DFT results

C6H5BrN2 in P-1 / r2SCAN+D4 / cell volume (28 atoms) 343.0 Å³
beta-SnSe in Cmcm / rev-vdW-DF2 / unit cell volume 214.2 Å³ / number of formula units Z 4
Ba6Bi5Sb4 in Immm / r2SCAN+rVV10 / unit-cell volume (30 atoms) 1117 Å³
K7AgSi4O12 in Pm / r²SCAN / unit cell volume 388.3 Å³ / number of formula units Z 1 / volume per atom 16.18 Å³
TaW4 in R-3m / r²SCAN / conventional cell volume (hexagonal axes) 243.7 Å³ / number of formula units Z 3
PdPtZn in Cmcm / r²SCAN / conventional cell volume 172.2 Å³ / number of formula units Z 4
La2RuTiO6 in Fm-3m / LDA / volume of the unit cell (40 atoms) 466.7 Å³
orthorhombic Ru2Si3 / PET-OMATPES (a learned potential that was trained on r2SCAN), at its own relaxed structure and not DFT's / unit-cell volume 552.8 Å³ / number of atoms in the cell 40 / volume per atom 13.82 Å³
ScInO3 in R3c / MACE-MPA-0 (machine-learned potential) / cell volume V (hexagonal axes) 378.7 Å³ / number of formula units Z 6 / volume per atom 12.62 Å³
Ba2InSbSe5 in Cmc21 / r2SCAN+rVV10 / conventional cell volume 1077 Å³ / number of atoms in the cell 36 / volume per atom 29.92 Å³
Ba2PbO4 in Pbam / MACE-MPA-0 (machine-learned potential) / volume of the unit cell (14 atoms) 259.6 Å³
Hf5Zr3N8O4 in Imm2 / MACE-MPA-0+D3(BJ) (machine-learned potential) / conventional cell volume 699.1 Å³ / number of formula units Z 2
Ca3BaS in Pm-3m / PET-OMAD-S (machine-learned potential) / conventional cell volume 183.7 Å³ / number of atoms in the cell 5
BaPt2Al5 in Immm / r²SCAN / cell volume V (16 atoms) 319.7 Å³ / volume per atom 19.98 Å³
NaNGeO in R3m / MACE-MPA-0 (machine-learned potential) / unit cell volume (hexagonal axes) 247.1 Å³ / number of atoms in the cell 12
RuOsIrP2 in P3m1 / r²SCAN / volume of the conventional unit cell (5 atoms) 69.90 Å³